DFT results

r2SCAN+U predicts that La2ZnCoO6 (R-3) has a volume of the unit cell (hexagonal axes, Z = 3) of 348.0 Å³ and a volume per atom of 11.60 Å³.